DFT results

| Compound | Theory | Result |
|---|---|---|
| tetragonal NbTe4(110)/orthorhombic Ca3SiO(100) stack | r2SCAN+rVV10 | shortest interatomic distance across the interface 2.56 Å; interface dipole potential 1.78 eV |
| Pm-3m LaZn(100) on P4/nmm BiOF(001) | r2SCAN+rVV10 | shortest interatomic distance across the interface 2.41 Å |
| F-43m GaSb(110) on Pn-3m Cu2O(110) | r2SCAN+rVV10 | shortest interatomic distance across the interface 1.98 Å |
| cubic ScAl3(100)/monoclinic ZrO2(111) stack | r2SCAN+rVV10 | shortest interatomic distance across the interface 1.94 Å; interface dipole potential 0.07 eV |
| monoclinic Cu6Sn5(001)/tetragonal HgCdTe2(100) [zincblende (110)] stack | r2SCAN+rVV10 | shortest interatomic distance across the interface 2.51 Å; interface dipole potential -0.16 eV |
| orthorhombic YGe3(001)/InSe(0001) (P63/mmc) stack | r2SCAN+rVV10 | shortest interatomic distance across the interface 3.01 Å; interface dipole potential -0.235 eV |
| tetragonal Mo2B(101)/orthorhombic AlGaN2(100) [wurtzite (11-20)] stack | r2SCAN+rVV10 | shortest interatomic distance across the interface 1.45 Å; interface dipole potential -0.04 eV |
| cubic YH2(111)/cubic SrF2(111) stack | r2SCAN+rVV10 | shortest interatomic distance across the interface 2.28 Å; interface dipole potential 1.07 eV |
| Fm-3m HfB12(111) on P-3m1 CaMg2N2(0001) | r2SCAN+rVV10 | shortest interatomic distance across the interface 1.33 Å; interface dipole potential 3.26 eV |
| cubic Al(100)/tetragonal Ba3TiS5(001) stack | r2SCAN+rVV10 | shortest interatomic distance across the interface 2.34 Å; interface dipole potential 0.685 eV |
| hexagonal Ti2AlN(10-10)/cubic AlSb(110) stack | r2SCAN+rVV10 | shortest interatomic distance across the interface 2.56 Å; interface dipole potential -0.479 eV |
| cubic Cu3NbS4(110)/cubic AlP(110) stack | r2SCAN+rVV10 | shortest interatomic distance across the interface 2.20 Å |
| hexagonal MoP(10-10)/orthorhombic Ca3GeO(121) stack | r2SCAN+rVV10 | shortest interatomic distance across the interface 2.78 Å; interface dipole potential 3.17 eV |
| rhombohedral Sr3V2O8(01-12)/trigonal SiO2(10-10) stack, fit 2 | r2SCAN+rVV10 | shortest interatomic distance across the interface 1.63 Å |
| trigonal Ta2N(10-10)/cubic Bi4Si3O12(100) stack | r2SCAN+rVV10 | shortest interatomic distance across the interface 1.91 Å; interface dipole potential -0.600 eV |
| monoclinic TaSb2(20-1)/orthorhombic Zn2SnO4(010) [spinel (110)] stack | r2SCAN+rVV10 | shortest interatomic distance across the interface 1.83 Å; interface dipole potential 0.686 eV |
| TaN(10-11) (P-62m)/orthorhombic ZnSiN2(010) stack | r2SCAN+rVV10 | shortest interatomic distance across the interface 1.78 Å; interface dipole potential 0.132 eV |
| orthorhombic Cu2GeTe3(010)/hexagonal BaAgP(10-12) stack | r2SCAN+rVV10 | shortest interatomic distance across the interface 2.25 Å; interface dipole potential 1.67 eV |
| hexagonal Tc(0001)/cubic RuSi(110) stack | r2SCAN+rVV10 | shortest interatomic distance across the interface 2.36 Å; interface dipole potential -0.39 eV |
| rhombohedral Ga2O3(0001)/SiO2(101) (P41212) stack | r2SCAN+rVV10 | shortest interatomic distance across the interface 1.60 Å |
| cubic Ag(110)/orthorhombic TlF(100) stack | r2SCAN+rVV10 | shortest interatomic distance across the interface 2.86 Å; interface dipole potential 0.901 eV |
| P-6m2 NbN(10-11) on Cmc21 Cs2S3(010) | r2SCAN+rVV10 | shortest interatomic distance across the interface 2.39 Å; interface dipole potential 2.21 eV |
| cubic Rh(100)/hexagonal MgMoN2(10-12) stack | r2SCAN+rVV10 | shortest interatomic distance across the interface 1.97 Å; interface dipole potential 0.69 eV |
| hexagonal Ti2GaN(0001)/orthorhombic GdScO3(100) stack | r2SCAN+rVV10 | shortest interatomic distance across the interface 1.97 Å; interface dipole potential 2.72 eV |